Calculated properties

MgPd [P4/mmm, #123]
functional: r2SCAN
R(450 nm): 52 %
R(550 nm): 63 %
R(633 nm): 69 %
R(650 nm): 71 %

MoN [Pm-3m]
functional: r2SCAN
R(450 nm): 56 %
R(550 nm): 49 %
R(633 nm): 59 %
R(650 nm): 61 %